[CCSD(T) embedded in RPA+] wurtzite beryllia, diffusion of interstitial F, q = -1 (remark: this method missed its lab check): migration barrier (within the (0 0 1) plane) = 0.63 eV
[HSE] SiC in P63mc, La migration by the interstitial mechanism, 4H, charge +3: migration barrier (within the (0 0 1) plane) = 2.70 eV
[r²SCAN] ordered zinc blende Si0.5Ge0.5, diffusion of interstitial Mg, q = +2: migration barrier (in all three dimensions) = 0.94 eV
[r²SCAN] HfZrO4, Fe migration by the interstitial mechanism, ordered ferroelectric, charge 0, unpaired electrons: 2 (remark: this method missed its lab check): migration barrier (along [1 0 0]) = 1.71 eV
[r²SCAN] indium(III) phosphide, diffusion of interstitial O, q = 0: migration barrier (in all three dimensions) = 2.27 eV
[HSE] zinc blende ZnS, diffusion of interstitial Ge, q = 0: migration barrier (in all three dimensions) = 0.69 eV
[HSE] monoclinic zirconium dioxide, diffusion of interstitial B, q = +3: migration barrier (along [0 0 1]) = 0.78 eV
[r²SCAN] fluorite-type calcium fluoride, diffusion of interstitial Pd, q = +2, unpaired electrons: 2 (remark: r2SCAN's barrier changed by -0.37 eV from the smaller supercell to the larger, so it may not be converged in the cell's size): migration barrier (in all three dimensions) = 2.40 eV